According to r2SCAN meta-GGA, triclinic CaPF7 [P-1] has a ν of the strongest IR band of 762 cm-1, an IR intensity of the most intense mode of 712 km/mol, a total intensity of the IR-active modes of 3052 km/mol and a largest ωLO among the polar modes of 965 cm-1.

At the r2SCAN meta-GGA level, HfNiPd [Amm2] shows an absorption cross section per unit volume of a small sphere in water from 400 to 700 nm of 13 μm²/μm³ and an absorption cross section per unit volume of a small sphere in water from 700 to 1350 nm of 5.0 μm²/μm³.

At the r2SCAN+rVV10 shifted to the HSE06 gap level, rhombohedral AuRbCsCl [R3m] shows an ordinary refractive index at 589 nm of 1.98 and a refractive index nc at 589 nm of 1.94.

At the DFT (PBEsol) level, tetragonal GaZnTiZr [I-4m2] shows a volume of 16.5 Å³ per atom.

According to r2SCAN meta-GGA, monoclinic BaMg3P4O14 [P2_1/c] has a closest P–O contact distance of 1.51 Å, a closest Mg–O contact distance of 2.06 Å and a closest Ba–O contact distance of 2.71 Å.

According to r2SCAN meta-GGA, Au4AlGa [Pmc21] has a near-Fermi-level density of states (DOS, window half-width ≈ 0.4 eV) of 0.216 states/eV per atom.

At the r2SCAN meta-GGA level, orthorhombic Zn2PdCa6 [Immm] shows a bare plasma frequency ωpl of 2.36 eV, a root mean square (RMS) electron velocity on the Fermi surface of 2.80 ×10⁵ m/s, a ρ0 × λ of 27.9 ×10⁻¹⁶ Ω m², a lowest Drude plasma frequency of 2.13 eV, a maximum Drude plasma frequency of 2.64 eV and a resistivity × MFP along the best axis of 25.9 ×10⁻¹⁶ Ω m².

According to r2SCAN meta-GGA, a trigonal Bi2BaO6(10-10) slab [P-31m] (terminated by half a plane of BaO2 over Bi, from the bulk band edges) has a valence band maximum below the vacuum level of 6.76 eV.